{"compound": "Sr3Ir2H12", "space_group": "P-3m1, no. 164", "method": "r²SCAN", "mh* (ab plane) [mₑ]": 9.8, "c-axis hole effective mass [mₑ]": 7.6}
{"compound": "P63/mmc Zn(0001) on F-43m NdPdBi(110)", "method": "r²SCAN+rVV10", "minimum interfacial distance [Å]": 2.61, "dipole potential step across the interface [eV]": 0.76}
{"compound": "Be2GeO4", "space_group": "R-3", "system": "temperature: 300", "method": "r²SCAN", "lattice contribution to the thermal conductivity at 300 K, maximized over direction (Boltzmann equation, r2SCAN functional) [W/m·K]": 40.92, "direction-averaged phonon thermal conductivity of the isotopically pure crystal at 300 K from the Boltzmann transport equation with r2SCAN [W/m·K]": 33.05, "Γ_4ph/Γ_total of heat-carrying phonons at 300 K (r2SCAN, BTE) [%]": 2.0, "phonon mean free path at 50% cumulative lattice thermal conductivity at 300 K (BTE, r2SCAN) [nm]": 241.9, "a-axis lattice thermal conductivity at 300 K (r2SCAN, phonon BTE) [W/m·K]": 26.68, "κ_lat,b (300 K, BTE, r2SCAN) [W/m·K]": 26.68}
{"compound": "Ca2Mg6In3", "space_group": "P-62m, no. 189", "method": "r²SCAN", "ΔEf [eV per atom]": -0.18}
{"compound": "Sc5PdPt2", "space_group": "Pbam, no. 55", "method": "r²SCAN", "electronic DOS at the Fermi energy [per eV per atom]": 0.66}
{"compound": "La3Ni8Au", "space_group": "Cm", "system": "neutral La vacancy (next to 4 La and 12 Ni), 36-atom cell", "method": "v2-sregTM", "DOS within ~0.4 eV of EF [states/eV per atom]": 0.845}
{"compound": "CaYZnAl", "space_group": "P4mm, no. 99", "method": "r²SCAN", "L* (CIELAB colour)": 79, "a*": 0.00, "color parameter b*": -2, "chroma C*": 2}
{"compound": "a-Ge0.3333O0.6667", "system": "electrons trapped by the film itself, mean across sites", "method": "HSE", "remark": "this method failed its lab check; a learned potential made the glass; often metastable", "(0/-) charge transition level above the VBM [eV]": 5.59, "(0/-) charge transition level below the CBM [eV]": -0.37}
{"compound": "Ta2Sn3Se10", "space_group": "P-3m1, no. 164", "method": "HSE06+D3(BJ)", "DOS within ~0.4 eV of EF [states/eV per atom]": 0.223}
{"compound": "LaPdSn2", "space_group": "Cmcm, no. 63", "method": "r²SCAN", "ρ [g/cm³]": 7.90}
{"compound": "YAsS", "space_group": "Pnma, no. 62", "system": "one arsenic and one yttrium atom with their lattice sites swapped, charge: 0", "method": "r²SCAN", "remark": "ends as another defect, in which an exchanged atom lies far from the site that it was given", "close anti-site pair energy [eV]": 4.91}
{"compound": "ScNiRhPt", "space_group": "Pmmm, no. 47", "method": "r²SCAN", "mean atomic volume [Å3/atom]": 14.5}